Computed values

compound; space group; system; method; remark; minimum optical phonon frequency ω_min at the Γ point (imaginary modes negative) [1/cm]
RuNiZr4; I422, tetragonal; -; HSE06 hybrid DFT; -; 95.81
Al2B3As3Sb2; Imm2; at 4 GPa; MACE-MPA-0 (machine-learned potential); doubtful: it relaxed to a cell whose proportions differ from the given one's by over 8%; 39.41
9R-BaRuO3; R-3m; -1.2% uniaxial strain along [11-20]; r2SCAN meta-GGA; -; 70.23
RhPt2Fe; I-4m2, tetragonal; 4 GPa; r2SCAN meta-GGA; -; 125.9